| Crystal | Symmetry | Theory | Powder d [pm/V] | Largest d with pump and harmonic polarised alike [pm/V] | Miller ratio [pm/V] |
|---|---|---|---|---|---|
| rhombohedral SnTa(PO$_{4}$)$_{3}$ | R3c | r2SCAN | 1.21 | 1.84 | 0.191 |
| orthorhombic CuBSeS | I2$_{1}$2$_{1}$2$_{1}$ | r2SCAN | 10.7 | 14.6 | 0.027 |